Calculated properties

compound & space group & system & theory & result \\
\hline
Sr2Pt2In & Immm & - & r2SCAN & formation energy -0.9 eV/atom \\
ZrCoRuSi2 & I-4m2 & - & r2SCAN & field gradient Vzz (Si) -1.58 ×10²¹ V/m²; field gradient's asymmetry (Si) 0.16 \\
SnHfS$_2$Te$_2$ & Imma, orthorhombic & biaxial ε$_∥$ = +2.4%, (001) plane & rev-vdW-DF2 & density of states within about 0.4 eV of the Fermi level 0.373 states/eV per atom; energy relative to the unstrained cell 4.707 meV/atom; mean in-plane stress, positive in tension 1.047 GPa \\
CdCuO2 & I-42d & - & OFR2 & net magnetic moment 0.2 μB/atom \\
Si13Se2 & P-4m2 & - & HSE06 & computed least direct gap 0.80 eV \\
PuMn$_2$Na$_3$O$_6$ & C2/m, monoclinic & - & r2SCAN+U & electron density of states mass 19 m_e; effective density of conduction states at 300 K 2.1e+21 per cm³; distance to the next conduction band of its spin 0.51 eV; hole mass 8.7 m_e; hole density of states mass 17 m_e; effective density of valence states at 300 K 1.7e+21 per cm³ \\
cerium thioborate & Pna2$_1$, orthorhombic & (110)-oriented surface, B termination above 2 S & r2SCAN & highest filled level of the slab below the vacuum 5.30 eV; tensile surface stress averaged over directions 0.4 N/m \\
tartaric acid & P2$_1$, monoclinic & - & r2SCAN+rVV10 shifted to the HSE06 gap & refractive index at long wavelengths 1.60; electronic permittivity 2.55; refractive index at 589 nm 1.61; birefringence at long wavelengths 0.070; birefringence at 589 nm 0.073; Abbe number 64 \\
Cu$_2$NaKO$_4$ & Pmmn, orthorhombic & - & r2SCAN+U & bulk modulus 45 GPa \\
Fe$_8$MnZn$_3$O$_{16}$ & P-4m2, tetragonal & for T = 600 K & r2SCAN+U & frequency below which heat is carried in 100 nm grains (50%) 81 cm-1; frequency below which heat is carried in 100 nm grains (90%) 225 cm-1 \\
Ta3Nb2Ru & Imma & 99Ru Mössbauer spectrum & r2SCAN & isomer shift against Ru metal (Ru) 0.00 mm/s; quadrupole coupling (Ru) -0.31 mm/s; field gradient Vzz (Ru) -3.99 ×10²¹ V/m²; field gradient's asymmetry (Ru) 0.11 \\
KTm2Cu3Se5 & Cmcm & neutral K vacancy, K-rich & r2SCAN & formation energy 2.7 eV \\
AlGaTe$_2$ & Cm, monoclinic & - & HSE06 & computed least direct gap 1.92 eV; computed band gap with spin-orbit coupling 1.84 eV \\
FeB4O7 & P21/m & (10-1) surface, ending in O over B & r2SCAN+U & outer atoms move out from slab middle (O) 0.07 Å \\
V2WSi6 & C222 & - & r2SCAN & net magnetic moment 0.0 μB/atom \\
Y5Mg4Ru4 & I4/m & - & r2SCAN & elastic constant (C11) 111 GPa; elastic constant (C12) 54.9 GPa; elastic constant (C13) 70.8 GPa; elastic constant (C33) 108 GPa; elastic constant (C44) 41.9 GPa; elastic constant (C66) 40.5 GPa \\
In2GeTe6 & C2/c & - & r2SCAN+rVV10 & distance to the next valence band 0.10 eV \\
Pt$_2$PdMg$_3$ & P4/mmm, tetragonal & - & r2SCAN & shear modulus 60.5 GPa; Young's modulus 156 GPa; Poisson ratio 0.29; density 10.2 g/cm³; hydrostatic bulk modulus 125 GPa; universal anisotropy index 0.84 \\
Fe2AlSi & Fm-3m & - & r2SCAN & mean Bader basin volume (Fe) 13.5 Å³; mean Bader basin volume (Al) 4.0 Å³; mean Bader basin volume (Si) 11.8 Å³ \\
BiTi$_2$Zr$_2$As & I4mm, tetragonal & - & r2SCAN & electrons per atom (filled shells, Bi 6p) 3.6; band centre from the Fermi level (filled shells, Bi 6p) -3.90 eV; electrons per atom (filled shells, As 4s) 1.5; band centre from the Fermi level (filled shells, As 4s) -12.09 eV; electrons per atom (filled shells, As 4p) 3.8; band centre from the Fermi level (filled shells, As 4p) -4.28 eV \\
Bi$_2$PdY$_6$ & P-62m, hexagonal & - & r2SCAN+rVV10 & states at the Fermi level per eV per atom of its element (Y 4d) 0.73; states at the Fermi level per eV per atom of its element (Pd 4d) 0.11; states at the Fermi level per eV per atom of its element (Bi 6s) 0.013; states at the Fermi level per eV per atom of its element (Bi 6p) 0.084 \\
SnInTi$_6$ & Pmm2, orthorhombic & (1+1) SL & r2SCAN & formation energy -0.3 eV/atom \\
AlGa$_3$P$_4$ & I-42m, tetragonal & Va$_\text{Al}$ migration, ion charge: 3, path: the easiest & HSE06 on a learned potential's paths & migration barrier by its own sites alone 3.49 eV \\
Ni$_9$CuO$_{10}$ & P-1, triclinic & (120)-oriented surface & r2SCAN+U & surface ionization energy 4.2 eV \\